Simulation summary

We ran DFT (r2SCAN) on Ga3La2Mg (Fmmm) and found that its energy above hull (E_hull) is 90 meV per atom, its cohesive energy per atom is 3.61 eV atom⁻¹, its density of states at the Fermi level is 0.63 per eV per atom, its Sommerfeld parameter γ from the bare DOS at E_F is 8.88 mJ/(mol K²) and its density ρ is 5.68 g/cc.

We ran PBEsol+DMFT on NiSc2Zn (Cmmm) and found that its Sommerfeld parameter γ is 6.288 mJ/(mol K²).

Measurements on F3Sc (Pm-3m) find a heat capacity of 84.8 J/(mol K). When F3Sc (P6_322) is calculated with r²SCAN, harmonic, at constant volume, the molar heat capacity at constant volume at 298 K (harmonic, r²SCAN) is 82.8 J/(mol K).

We ran DFT (r2SCAN) on La2Pt3ZnSn4 (P-4m2) and found that its energy above hull (E_hull) is 25 meV per atom, its cohesive energy per atom is 4.84 eV atom⁻¹, its density of states at the Fermi level is 0.36 per eV per atom, its Sommerfeld parameter γ from the bare DOS at E_F is 8.6 mJ/(mol K²), its density ρ is 10.24 g/cc and its spin-orbit-corrected formation energy per atom is -0.876 eV atom⁻¹.

When CO2Zr6 (P-31m) is calculated with r²SCAN, harmonic, the ω_upper/ω_lower of the lowest phonon gap (r2SCAN, 1 if none) is 1.34, the zero-point energy (ZPE) calculated with r2SCAN is 45.8 meV per atom and the vibrational entropy S_vib at 298 K (r2SCAN) is 234.0 J/(mol K).

When CaCuZn (Pnma) is calculated with DFT (r2SCAN), the energy above hull (E_hull) is 10 meV per atom, the cohesive energy per atom is 2.69 eV atom⁻¹, the density of states at the Fermi level is 0.54 per eV per atom, the Sommerfeld parameter γ from the bare DOS at E_F is 3.78 mJ/(mol K²) and the density ρ is 4.83 g/cc.

When GaMg3Zn (C2/m) is calculated with DFT (r2SCAN), the energy above hull (E_hull) is 58 meV per atom, the cohesive energy per atom is 1.98 eV atom⁻¹, the density of states at the Fermi level is 0.30 per eV per atom, the Sommerfeld parameter γ from the bare DOS at E_F is 3.55 mJ/(mol K²) and the density ρ is 3.53 g/cc.

When C5Si2VW2 (P3m1) is calculated with PBEsol+DMFT, the Sommerfeld parameter γ is 7.91 mJ/(mol K²).

When Ge3HfO8 (P2/m) is calculated with DFT (PBEsol), the lowest q = 0 optical phonon frequency ν_opt (minus sign if imaginary) is 111.0 cm^-1, the average linear CTE at 300 K is 4.379 ppm/°C, the average Grüneisen parameter at 300 K is 1.007, the heat capacity C_p at 300 K is 217.7 J/(mol K) and the entropy at 298.15 K is 197.2 J/(mol K).

When glassy Ni-Ta (43 at.% Ta, balance Ni) is calculated with DFT (r2SCAN) (remark: a learned potential made the glass), the density of states at the Fermi level is 0.80 per eV per atom and the noninteracting Sommerfeld coefficient is 2.3 ×10⁻⁴ k_B/K per atom.

We ran PBEsol+DMFT on LaYCu4O8 (I-4) and found that its Sommerfeld parameter γ is 27.55 mJ/(mol K²).

When BaPt4Zn9 (I4/mcm) is calculated with DFT (r2SCAN), the energy above hull (E_hull) is 0.0 meV per atom, the cohesive energy per atom is 3.26 eV atom⁻¹, the density of states at the Fermi level is 0.41 per eV per atom, the Sommerfeld parameter γ from the bare DOS at E_F is 13.4 mJ/(mol K²), the density ρ is 10.84 g/cc and the spin-orbit-corrected formation energy per atom is -0.524 eV atom⁻¹.

We ran r²SCAN, quasi-harmonic to first order, at constant pressure, with the electrons' part, if any on ordered Na0.5Li0.5N (Pnma) and found that its heat capacity at constant pressure at 300 K (r2SCAN) is 41.2 J/(mol K).

When Mg2Pd2Zn (Immm) is calculated with DFT (r2SCAN), the energy above hull (E_hull) is 61 meV per atom, the cohesive energy per atom is 3.17 eV atom⁻¹, the density of states at the Fermi level is 0.30 per eV per atom, the Sommerfeld parameter γ from the bare DOS at E_F is 3.60 mJ/(mol K²) and the density ρ is 6.36 g/cc.

We ran DFT (r2SCAN) on Cu2F8Sb (C2/m) and found that its energy above hull (E_hull) is 83 meV per atom, its cohesive energy per atom is 3.62 eV atom⁻¹, its density of states at the Fermi level is 0.16 per eV per atom, its Sommerfeld parameter γ from the bare DOS at E_F is 4.2 mJ/(mol K²), its density ρ is 4.61 g/cc and its spin-orbit-corrected formation energy per atom is -2.040 eV atom⁻¹.

In experiments on NbC0.5 (alloy, orthorhombic), the band gap is 0 eV (a metal, no gap) and the Sommerfeld coefficient is 0.839 mJ/(mol K²). When Nb2C (Pbcn) is calculated with PBEsol+DMFT at 600 K with a fixed double counting, paramagnetic, the E_g (DMFT, paramagnetic) is 0.0 eV, the correlation-induced mass enhancement calculated with DMFT is 1.08, the DMFT Sommerfeld coefficient per mole of formula units is 3.4 mJ/(mol K²), the maximum root-mean-square z component of the instantaneous local moment in DMFT is 1.69 Bohr magnetons and the largest screened local moment along one axis from paramagnetic DMFT is 0.04 Bohr magnetons.